Simulation summary

Q: What does r2SCAN give for a disordered solid solution of NiAlSc (76.7% Sc) in Pm3̄m, no. 221?
A: The mixing energy is 20.3 meV/atom, the interaction parameter is 0.227 eV per shared site, the density is 5.63 g/cm³ and the volume above Vegard's law is 0.4 %.

Q: What does r2SCAN give for a random alloy of CaFe2Cu2Al8 in I4/mmm?
A: The mixing energy is 10.2 meV/atom, the interaction parameter is 0.133 eV per shared site, the net spin moment is 0.28 μB/atom, the density is 4.23 g/cm³ and the volume above Vegard's law is -0.2 %.